Q: What does GGA-PBEsol give for lanthanum monohydride (space group #194)?
A: The ρ$_{calc}$ is 6.748 g cm⁻³, the avg. NN distance r$_{NN}$ is 2.599 Å, the lattice parameter a is 3.452 Å, the cell length c is 6.672 Å and the average distance from the H site to its 6 nearest neighbors is 2.599 Å.

Task: estimate the PBEsol+DMFT at 600 K result for CrSiO3(OH) (space group Pm) (double counting: following, kelvin: 600).
Answer: magnetic-ion contribution to the states at the poorer edge of the DMFT gap (0 if there is no gap or a wide band sets it) 80 %